Calculated properties

Task: estimate the r2SCAN result for orthorhombic IrMgSi (space group Pnma).
Answer: energy above the ground-state hull 0.0 meV/atom, cohesive energy Ec 5.26 eV per atom, D(EF) 0.35 per eV per atom, bare linear specific-heat coefficient γb 2.46 mJ/(mol K²), ρ_calc 8.81 g/cm³ and energy of formation including the spin-orbit interaction -0.745 eV per atom

Q: What does r2SCAN give for trigonal F₆SrZn₂ (space group P-31m)?
A: The constant-volume heat capacity at 50 K is 45.9 J/(mol K), the constant-volume heat capacity at 100 K is 105.3 J/(mol K), the constant-volume heat capacity at 200 K is 172.8 J/(mol K), the constant-volume heat capacity at 298 K is 197.1 J/(mol K), the constant-volume heat capacity at 600 K is 216.9 J/(mol K) and the constant-volume heat capacity at 1000 K is 221.4 J/(mol K).

Task: estimate the r2SCAN, harmonic result for rhombohedral C₂NbTa (space group R-3m).
Answer: upper-to-lower edge frequency ratio of the lowest phonon band gap (r2SCAN, 1 if no gap) 2.32, zero-point energy (ZPE) calculated with r2SCAN 69.7 meV/atom and vibrational contribution to the entropy at 298 K using the r²SCAN functional 78.4 J/(mol K)

Q: What does r2SCAN, harmonic, at constant volume give for tetragonal B₄MnPr (space group I4/mmm)?
A: The harmonic phonon specific heat Cph at 298 K using the r2SCAN functional is 99.6 J/(mol K).

Task: estimate the r2SCAN+rVV10 result for monoclinic FrPbSb (space group C2/m).
Answer: energy above the ground-state hull 0.0 meV/atom, D(EF) 0.12 per eV per atom, bare linear specific-heat coefficient γb 0.84 mJ/(mol K²), ρ_calc 7.12 g/cm³ and energy of formation including the spin-orbit interaction -0.422 eV per atom

Q: What does r2SCAN+rVV10 give for orthorhombic RbMgI₃ (rubidium magnesium iodide) (space group Pnma)?
A: The constant-volume heat capacity at 50 K is 76.0 J/(mol K), the constant-volume heat capacity at 100 K is 105.0 J/(mol K), the constant-volume heat capacity at 200 K is 118.5 J/(mol K), the constant-volume heat capacity at 298 K is 122.0 J/(mol K), the constant-volume heat capacity at 600 K is 124.0 J/(mol K) and the constant-volume heat capacity at 1000 K is 124.5 J/(mol K).

Task: estimate the r2SCAN result for Mg4In (space group Imma).
Answer: energy above the ground-state hull 63 meV/atom, cohesive energy Ec 1.87 eV per atom, D(EF) 0.37 per eV per atom, bare linear specific-heat coefficient γb 4.40 mJ/(mol K²) and ρ_calc 3.13 g/cm³

Q: What does PBEsol+DMFT give for trigonal C₃Hf₂Nb (space group P-3m1) (-0.8% uniaxial strain along [0001])?
A: The Sommerfeld parameter γ is 3.936 mJ/(mol K²).

Q: What does r2SCAN give for rhombohedral AgCuF₆ (space group R-3)?
A: The entropy of lattice vibrations at 50 K is 12.0 J/(mol K), the entropy of lattice vibrations at 100 K is 48.8 J/(mol K), the entropy of lattice vibrations at 200 K is 125.6 J/(mol K), the entropy of lattice vibrations at 298 K is 187.2 J/(mol K), the entropy of lattice vibrations at 600 K is 314.4 J/(mol K) and the entropy of lattice vibrations at 1000 K is 413.6 J/(mol K).

Q: What does r2SCAN give for MgAgAs-type ErNiSb?
A: The constant-volume heat capacity at 50 K is 24.6 J/(mol K), the constant-volume heat capacity at 100 K is 53.1 J/(mol K), the constant-volume heat capacity at 200 K is 68.4 J/(mol K), the constant-volume heat capacity at 298 K is 71.7 J/(mol K), the constant-volume heat capacity at 600 K is 74.1 J/(mol K) and the constant-volume heat capacity at 1000 K is 74.7 J/(mol K).

Task: estimate the r2SCAN+rVV10, harmonic, at constant volume result for tetragonal Ag₂BeSe₄Si (space group I-4).
Answer: harmonic phonon specific heat Cph at 298 K using the r2SCAN functional 179.2 J/(mol K)

Q: What does r2SCAN give for orthorhombic CdCuO₄V (space group Cmcm)?
A: The constant-volume heat capacity at 50 K is 36.4 J/(mol K), the constant-volume heat capacity at 100 K is 73.5 J/(mol K), the constant-volume heat capacity at 200 K is 115.5 J/(mol K), the constant-volume heat capacity at 298 K is 137.2 J/(mol K), the constant-volume heat capacity at 600 K is 162.4 J/(mol K) and the constant-volume heat capacity at 1000 K is 170.1 J/(mol K).

Q: What does r2SCAN give for TiMoGe (space group Pmmn)?
A: The energy above the ground-state hull is 50 meV/atom, the cohesive energy Ec is 5.19 eV per atom, the D(EF) is 0.57 per eV per atom, the bare linear specific-heat coefficient γb is 4.05 mJ/(mol K²) and the ρ_calc is 7.55 g/cm³.

Q: What does r2SCAN give for monoclinic Cu₂S₂Sn (space group Pm)?
A: The constant-volume heat capacity at 50 K is 54.0 J/(mol K), the constant-volume heat capacity at 100 K is 85.0 J/(mol K), the constant-volume heat capacity at 200 K is 110.0 J/(mol K), the constant-volume heat capacity at 298 K is 117.5 J/(mol K), the constant-volume heat capacity at 600 K is 123.0 J/(mol K) and the constant-volume heat capacity at 1000 K is 124.0 J/(mol K).

Q: What does a learned potential, quasi-harmonic to first order, at constant pressure, on a structure that the potential relaxed and DFT didn't give for monoclinic SrAl₄O₇ (strontium dialuminate) (space group C2/c)?
A: The Cp at 300 K (MLIP) is 200 J/(mol K).

Q: What does r2SCAN give for tetragonal Al₃CoCu₂ (space group P4/mmm)?
A: The energy above the ground-state hull is 3 meV/atom, the cohesive energy Ec is 4.23 eV per atom, the D(EF) is 0.17 per eV per atom, the bare linear specific-heat coefficient γb is 2.40 mJ/(mol K²) and the ρ_calc is 5.96 g/cm³.

Q: What does r2SCAN give for orthorhombic AgHg₂O₄P (space group Pbam)?
A: The constant-volume heat capacity at 50 K is 58.4 J/(mol K), the constant-volume heat capacity at 100 K is 94.4 J/(mol K), the constant-volume heat capacity at 200 K is 131.2 J/(mol K), the constant-volume heat capacity at 298 K is 152.0 J/(mol K), the constant-volume heat capacity at 600 K is 181.6 J/(mol K) and the constant-volume heat capacity at 1000 K is 192.0 J/(mol K).

Q: What does r2SCAN+rVV10 give for diindium pentatelluride(I) (In2Te5)?
A: The constant-volume heat capacity at 50 K is 97.3 J/(mol K), the constant-volume heat capacity at 100 K is 144.2 J/(mol K), the constant-volume heat capacity at 200 K is 165.9 J/(mol K), the constant-volume heat capacity at 298 K is 170.8 J/(mol K), the constant-volume heat capacity at 600 K is 173.6 J/(mol K) and the constant-volume heat capacity at 1000 K is 174.3 J/(mol K).

Task: estimate the first-order quasi-harmonic phonons in HSE06 (with r2SCAN's k-mesh correction) result for monoclinic La₂NaO₆Ta (space group P2₁/c).
Answer: KR (300 K, HSE06) 89.6 GPa, linear expansion coefficient α averaged over 300–1000 K with the HSE06 hybrid functional 12.6 ×10⁻⁶ K⁻¹, average linear thermal expansion coefficient at 300 K (HSE06) 11.4 ×10⁻⁶ K⁻¹, thermodynamic Grüneisen parameter at 300 K calculated with the HSE06 hybrid functional 1.34, constant-pressure heat capacity Cp at 300 K (HSE06) 206 J/(mol K) and (∂P/∂T)_V at 300 K (HSE06) 3.24 MPa/K

Task: estimate the r2SCAN result for Zn2SiO5 (space group Imm2).
Answer: entropy of lattice vibrations at 50 K 12.0 J/(mol K), entropy of lattice vibrations at 100 K 41.6 J/(mol K), entropy of lattice vibrations at 200 K 101.6 J/(mol K), entropy of lattice vibrations at 298 K 152.0 J/(mol K), entropy of lattice vibrations at 600 K 264.8 J/(mol K) and entropy of lattice vibrations at 1000 K 359.2 J/(mol K)

Q: What does PBEsol+DMFT give for tetragonal AlRuW₂ (space group I4/mmm)?
A: The Sommerfeld parameter γ is 7.376 mJ/(mol K²).

Q: What does r2SCAN give for rhombohedral B₁₃C₂ (space group R-3m)?
A: The heat capacity per unit mass at 300 K is 1.07 kJ/(kg K) and the Cel is 3 J/(mol K).

Q: What does r2SCAN give for monoclinic FeIrSc₄ (space group C2/c)?
A: The energy above the ground-state hull is 137 meV/atom, the cohesive energy Ec is 5.02 eV per atom, the D(EF) is 0.79 per eV per atom, the bare linear specific-heat coefficient γb is 11.10 mJ/(mol K²), the ρ_calc is 5.94 g/cm³ and the energy of formation including the spin-orbit interaction is -0.368 eV per atom.

Task: estimate the r2SCAN result for tetragonal AgFe₂Ti₃ (space group P4/mmm).
Answer: energy above the ground-state hull 51 meV/atom, cohesive energy Ec 4.50 eV per atom, D(EF) 0.59 per eV per atom, bare linear specific-heat coefficient γb 8.28 mJ/(mol K²) and ρ_calc 6.84 g/cm³